Calculated properties

We ran DFT (r2SCAN) on Mg5Al7O16 (P2/m) and found that its shortest Al–O distance is 1.89 Å and its shortest Mg–O distance is 1.94 Å.

When RuV2Te6 (C2/c, #15) is calculated with r2SCAN+rVV10, the shortest Ru–Te distance is 2.65 Å and the shortest V–Te distance is 2.65 Å.

We ran DFT (r2SCAN) on Rb3Sc(AsO4)2 (P-3m1, #164) and found that its shortest As–O distance is 1.65 Å, its shortest Sc–O distance is 2.10 Å and its shortest Rb–O distance is 2.70 Å.

When La2Ni15In2 (R-3m) is calculated with DFT (r2SCAN), the distance between nearest nickel atoms is 2.44 Å, the shortest Ni–In distance is 2.57 Å and the shortest La–Ni distance is 2.96 Å.

We ran DFT (r2SCAN) on Sr3AuZn (Pmmn, #59) and found that its shortest Au–Zn distance is 2.61 Å and its shortest Sr–Au distance is 3.21 Å.

We ran DFT (r2SCAN) on trinickel tetrasulfide (Ni3S4) (Fd-3m, #227) and found that its shortest Ni–S distance is 2.17 Å.

When HfNi7As2 (I4/mmm) is calculated with DFT (r2SCAN), the shortest Ni–As distance is 2.35 Å and the shortest Hf–Ni distance is 2.62 Å.

We ran r2SCAN+rVV10 on C6H3O3NI2 (P-1, #2) and found that its shortest H–O distance is 0.98 Å, its shortest C–H distance is 1.08 Å, its shortest O–N distance is 1.23 Å, its shortest C–O distance is 1.33 Å, its distance between nearest carbon atoms is 1.38 Å and its shortest C–I distance is 2.08 Å.

When DyNi2P2 (I4/mmm) is calculated with DFT (r2SCAN), the shortest Ni–P distance is 2.26 Å and the shortest Dy–P distance is 2.96 Å.

We ran r2SCAN+rVV10 on CaSn2S4 (Pnma, #62) and found that its shortest Sn–S distance is 2.37 Å and its shortest Ca–S distance is 2.78 Å.

We ran DFT (r2SCAN) on Na4CmO4 (C2/m, #12) and found that its closest curium–oxygen separation is 2.13 Å and its shortest Na–O distance is 2.26 Å.

We ran r2SCAN+U+rVV10 on CsCd2MnI8 (P-1, #2) and found that its shortest Mn–I distance is 2.73 Å, its shortest Cd–I distance is 2.75 Å and its shortest Cs–I distance is 3.75 Å.

When Ba6BiSb2I3 (C2/m, #12) is calculated with r2SCAN+rVV10, the shortest Ba–Sb distance is 3.42 Å, the shortest Ba–Bi distance is 3.45 Å and the shortest Ba–I distance is 3.70 Å.

We ran DFT (r2SCAN) on SrPtAgAl5 (Imm2, #44) and found that its shortest Pt–Al distance is 2.41 Å, its shortest Ag–Al distance is 2.48 Å and its shortest Sr–Ag distance is 3.28 Å.

When SrMg2WN4 (Pmn21) is calculated with DFT (r2SCAN), the shortest W–N distance is 1.86 Å, the shortest Mg–N distance is 2.08 Å and the shortest Sr–N distance is 2.47 Å.

When BiCu3O2(SeO3)2Cl francisite is calculated with r2SCAN+rVV10, the shortest Se–O distance is 1.69 Å, the shortest Cu–O distance is 1.92 Å, the shortest Bi–O distance is 2.27 Å and the shortest Cu–Cl distance is 3.06 Å.

We ran DFT (r2SCAN) on PuHO (P4/nmm, #129) and found that its shortest Pu–O distance is 2.32 Å and its shortest Pu–H distance is 2.47 Å.

We ran DFT (r2SCAN) on La4Mg3In (R-3m) and found that its shortest La–Mg distance is 3.38 Å and its shortest La–In distance is 3.43 Å.

We ran r2SCAN+U on Sr2V(BO3)2 (R-3m, #166) and found that its shortest B–O distance is 1.38 Å, its shortest V–O distance is 2.13 Å and its shortest Sr–O distance is 2.65 Å.

When ZrRuPt2 (P4/mmm) is calculated with DFT (r2SCAN), the distance between nearest platinum atoms is 2.78 Å and the shortest Zr–Ru distance is 2.78 Å.

When CsZn4Sb3 (P4/mmm, #123) is calculated with r2SCAN+rVV10, the shortest Zn–Sb distance is 2.67 Å and the shortest Cs–Sb distance is 3.92 Å.

We ran DFT (r2SCAN) on Ir2PtGe4 (C2/m, #12) and found that its shortest Ir–Ge distance is 2.37 Å and its shortest Pt–Ge distance is 2.52 Å.

When Sc3FeRu2 (P4/mmm, #123) is calculated with DFT (r2SCAN), the shortest Sc–Ru distance is 2.72 Å and the shortest Sc–Fe distance is 2.80 Å.

We ran r2SCAN+rVV10 on Cs3Sm3ZrS8 (R-3m, #166) and found that its shortest Zr–S distance is 2.61 Å, its shortest Sm–S distance is 2.78 Å and its shortest Cs–S distance is 3.46 Å.

When Ca2TiIrO6 (P21/c, #14) is calculated with DFT (r2SCAN), the shortest Ti–O distance is 1.95 Å, the shortest Ir–O distance is 1.99 Å and the shortest Ca–O distance is 2.33 Å.

When LaAl3Ge2 (P63/mmc, #194) is calculated with DFT (r2SCAN), the shortest Al–Ge distance is 2.60 Å, the distance between nearest aluminum atoms is 2.88 Å and the shortest La–Ge distance is 3.26 Å.

We ran r2SCAN+rVV10 on Cs5AcO4 (C2/m, #12) and found that its shortest Ac–O distance is 2.55 Å and its shortest Cs–O distance is 2.75 Å.

When Sr2Au3Ga4Bi (P-4m2, #115) is calculated with DFT (r2SCAN), the shortest Au–Ga distance is 2.52 Å, the shortest Ga–Bi distance is 2.83 Å and the shortest Sr–Ga distance is 3.44 Å.

We ran DFT (r2SCAN) on Y3Al2Si4 (C2/m) and found that its distance between nearest silicon atoms is 2.36 Å, its shortest Al–Si distance is 2.39 Å and its shortest Y–Si distance is 3.02 Å.

We ran r2SCAN+rVV10 on K3AlBr6 (Cmc21, #36) and found that its shortest Al–Br distance is 2.30 Å and its shortest K–Br distance is 3.12 Å.

When CoNi2Ir (Cm, #8) is calculated with DFT (r2SCAN), the shortest Co–Ni distance is 2.49 Å, the distance between nearest nickel atoms is 2.50 Å and the shortest Ni–Ir distance is 2.55 Å.

When CsPaS3 (Pm-3m, #221) is calculated with r2SCAN+rVV10, the shortest Pa–S distance is 2.63 Å and the shortest Cs–S distance is 3.72 Å.